Calculated properties

barium zinc oxysulfide (Cmcm) | r²SCAN+rVV10 | conventional cell volume (Z = 4): 307.4 Å³
KCoO2 (P21/c) | r²SCAN+U | conventional cell volume (16 atoms): 261.0 Å³
Li2BeH4 (P21/c) | r²SCAN | conventional cell volume: 469.8 Å³ | number of atoms in the cell: 56
Ba3Ga4Pb2 (C2/m) | SevenNet-l3i5 (machine-learned potential) | conventional cell volume (18 atoms): 591.8 Å³ | volume per atom: 32.88 Å³
Ga7P2As5 (R3m) | PET-OMat-S (machine-learned potential) | conventional cell volume (hexagonal axes): 963.9 Å³ | number of atoms in the cell: 42
diphosphorus trisulfide (C2) | r²SCAN+rVV10 | conventional cell volume (20 atoms): 462.8 Å³ | volume per atom: 23.14 Å³
pyrochlore cadmium pyrotantalate | r²SCAN | conventional cell volume (Z = 8): 1123 Å³
V5Pt (Cmmm) | PET-MAD-S 1.6 (machine-learned potential) | conventional cell volume: 162.5 Å³ | number of atoms in the cell: 12
Ga2Al2NSb3 (R3m) | HSE | conventional cell volume (hexagonal axes, Z = 3): 588.9 Å³ | volume per atom: 24.54 Å³
SiGe7 (Amm2) | PET-MAD-S 1.6 (machine-learned potential) | conventional cell volume: 382.1 Å³ | number of formula units Z: 2 | volume per atom: 23.88 Å³
Au2In2Sb (P-3m1) | DFT-LDA | conventional cell volume: 113.7 Å³ | number of formula units Z: 1
KAlF4 (I-4m2) | r²SCAN | conventional cell volume: 181.6 Å³ | number of formula units Z: 2
ZrNiB2 (Pnma) | r²SCAN | conventional cell volume (Z = 4): 166.9 Å³
KGaSe2 (C2/c) | r²SCAN | conventional cell volume: 1833 Å³ | number of formula units Z: 16
Ti5C2N3 (I4/mmm) | MACE-MPA-0 (machine-learned potential) | conventional cell volume (Z = 2): 197.2 Å³
YPd (Cmcm) | r²SCAN+SOC | conventional cell volume (Z = 4): 178.7 Å³
KY2CuS4 (Cmcm) | r²SCAN+rVV10 | conventional cell volume: 716.8 Å³ | number of atoms in the cell: 32
Ni3Sn-type Ni3In | r²SCAN | conventional cell volume: 101.3 Å³ | number of atoms in the cell: 8 | volume per atom: 12.67 Å³
CdInAsTe (R3m) | DFT-LDA | conventional cell volume (hexagonal axes, Z = 3): 358.0 Å³
YAgS2 (P212121) | r²SCAN+D3(BJ)-ATM+SOC | conventional cell volume (Z = 4): 350.6 Å³
Zr4Fe2Pt2Sb3As (C2) | GGA-PBEsol | conventional cell volume: 462.9 Å³ | number of formula units Z: 2
Rh3Sb (P63/mmc) | GGA-PBEsol | conventional cell volume (8 atoms): 119.3 Å³
Al4TeSeS2 (R3m) | PBE+D4 | conventional cell volume (hexagonal axes): 577.1 Å³ | number of formula units Z: 3
K2TaNbO6 (Pm) | r²SCAN+D3(BJ)-ATM | conventional cell volume: 127.6 Å³ | number of formula units Z: 1
NbNiAl (F-43m) | DFT-LDA | conventional cell volume: 182.3 Å³ | number of formula units Z: 4
Sr2CaSbBO3 (P63/m) | r²SCAN | conventional cell volume: 324.2 Å³ | number of atoms in the cell: 16
Li2BaMgP2O8 (P-3) | MACE-MPA-0 (machine-learned potential) | conventional cell volume (14 atoms): 161.8 Å³
PbZrO3 (Amm2) | SevenNet-l3i5 (machine-learned potential) | conventional cell volume: 152.4 Å³ | number of formula units Z: 2
Cu2Ta2Nb2O11 (C2/c) | r²SCAN+U | conventional cell volume: 841.2 Å³ | number of formula units Z: 4 | volume per atom: 12.37 Å³
CaGe(PO4)2 (C2/m) | r²SCAN | conventional cell volume (Z = 2): 276.5 Å³ | volume per atom: 11.52 Å³
MgNiGa2(BO3)4 (P-1) | r²SCAN | conventional cell volume (Z = 1): 171.0 Å³ | volume per atom: 8.550 Å³
TaVC (P31m) | GGA-PBEsol | conventional cell volume (9 atoms): 109.3 Å³